Simulation summary

When Zr5RhSb3 (space group P63/mcm) is calculated with r²SCAN, the number of electrons in occupied 5p states per Sb atom is 3.6 and the band center ε_5p − E_F of occupied Sb states is -3.71 eV. When tetragonal Sr5Ga2As (space group No. 140) is calculated with r²SCAN, the number of electrons in occupied 4s states per Ga atom is 1.5, the band center ε_4s − E_F of occupied Ga states is -5.82 eV, the number of electrons in occupied 4p states per Ga atom is 3.2, the band center ε_4p − E_F of occupied Ga states is -1.19 eV, the number of electrons in occupied 4s states per As atom is 1.8 and the band center ε_4s − E_F of occupied As states is -10.28 eV. When KF·2H2O (space group Pmc21) is calculated with r2SCAN+rVV10, the number of electrons in occupied 2p states per F atom is 5.7 and the centre of gravity of the occupied F 2p states with respect to the top of the valence band is -1.50 eV. When monoclinic Zr2GaSb (space group No. 11) is calculated with r²SCAN, the number of electrons in occupied 5s states per Sb atom is 1.4, the band center ε_5s − E_F of occupied Sb states is -10.77 eV, the number of electrons in occupied 5p states per Sb atom is 3.4 and the band center ε_5p − E_F of occupied Sb states is -4.17 eV. We ran r²SCAN on rhombohedral Ba3LaRhO6 (space group No. 167) and found that its number of electrons in occupied 5p states per Ba atom is 5.8, its centre of gravity of the occupied Ba 5p states with respect to the top of the valence band is -11.79 eV, its number of electrons in occupied 5d states per La atom is 1.3, its centre of gravity of the occupied La 5d states with respect to the top of the valence band is -3.11 eV, its number of electrons in occupied 4f states per La atom is 0.3 and its centre of gravity of the occupied La 4f states with respect to the top of the valence band is -2.24 eV. We ran r2SCAN+U on triclinic Ba9Ca3La4Fe8O30 (space group No. 1) and found that its number of electrons in occupied 5p states per Ba atom is 5.9, its centre of gravity of the occupied Ba 5p states with respect to the top of the valence band is -11.27 eV, its number of electrons in occupied 5d states per La atom is 1.3, its centre of gravity of the occupied La 5d states with respect to the top of the valence band is -2.80 eV, its number of electrons in occupied 4f states per La atom is 0.2 and its centre of gravity of the occupied La 4f states with respect to the top of the valence band is -1.85 eV. We ran r²SCAN on orthorhombic LaW2B6 (space group No. 71) and found that its number of electrons in occupied 2p states per B atom is 2.5 and its band center ε_2p − E_F of occupied B states is -5.04 eV. When monoclinic AuSb3S (space group No. 11) is calculated with r2SCAN+rVV10, the number of electrons in occupied 3p states per S atom is 4.5 and the band center ε_3p − E_F of occupied S states is -4.14 eV. When orthorhombic GdSi (gadolinium monosilicide) (space group No. 62) is calculated with r²SCAN, the number of electrons in occupied 5d states per Gd atom is 2.3, the band center ε_5d − E_F of occupied Gd states is -2.02 eV, the number of electrons in occupied 4f states per Gd atom is 7.0, the band center ε_4f − E_F of occupied Gd states is -5.12 eV, the number of electrons in occupied 3p states per Si atom is 2.9 and the band center ε_3p − E_F of occupied Si states is -2.88 eV. When monoclinic C6H20I4N2O2Pb (space group No. 14) is calculated with r2SCAN+rVV10, the number of electrons in occupied 2p states per N atom is 3.7, the centre of gravity of the occupied N 2p states with respect to the top of the valence band is -8.40 eV, the number of electrons in occupied 1s states per H atom is 0.6, the centre of gravity of the occupied H 1s states with respect to the top of the valence band is -6.21 eV, the number of electrons in occupied 6s states per Pb atom is 2.0 and the centre of gravity of the occupied Pb 6s states with respect to the top of the valence band is -7.08 eV. When triclinic Np3CmO8 (space group No. 2) is calculated with r2SCAN+U, the occupation number n_5f per Cm atom is 7.1, the centroid of the occupied Cm 5f PDOS (VBM set to zero) is -1.36 eV, the number of electrons in occupied 2p states per O atom is 4.7 and the centre of gravity of the occupied O 2p states with respect to the top of the valence band is -3.50 eV. When hexagonal PrNi5Sn (space group No. 194) is calculated with r²SCAN, the number of electrons in occupied 5d states per Pr atom is 2.6, the band center ε_5d − E_F of occupied Pr states is -2.93 eV, the number of electrons in occupied 3d states per Ni atom is 8.9, the band center ε_3d − E_F of occupied Ni states is -1.86 eV, the number of electrons in occupied 5s states per Sn atom is 1.4 and the band center ε_5s − E_F of occupied Sn states is -8.24 eV. When La2YBi3 (space group Immm) is calculated with r2SCAN+rVV10, the number of electrons in occupied 5d states per La atom is 2.0, the number of electrons in occupied 4f states per La atom is 0.2, the band center ε_4f − E_F of occupied La states is -1.25 eV, the number of electrons in occupied 4d states per Y atom is 1.8, the number of electrons in occupied 6s states per Bi atom is 1.6 and the band center ε_6s − E_F of occupied Bi states is -10.39 eV. When trigonal RbUV2O8 (space group No. 164) is calculated with r2SCAN+U, the number of electrons in occupied 3d states per V atom is 2.9, the centre of gravity of the occupied V 3d states with respect to the top of the valence band is -3.69 eV, the number of electrons in occupied 2p states per O atom is 4.7 and the centre of gravity of the occupied O 2p states with respect to the top of the valence band is -2.77 eV. We ran r²SCAN on rhombohedral TaZn3Ga3 (space group No. 166) and found that its number of electrons in occupied 4p states per Ga atom is 2.4 and its band center ε_4p − E_F of occupied Ga states is -4.42 eV. We ran r²SCAN on orthorhombic Ca2Zn2Sn3 (space group No. 63) and found that its number of electrons in occupied 3d states per Zn atom is 10, its band center ε_3d − E_F of occupied Zn states is -8.03 eV, its number of electrons in occupied 5s states per Sn atom is 1.6, its band center ε_5s − E_F of occupied Sn states is -7.81 eV, its number of electrons in occupied 5p states per Sn atom is 3.7 and its band center ε_5p − E_F of occupied Sn states is -2.82 eV.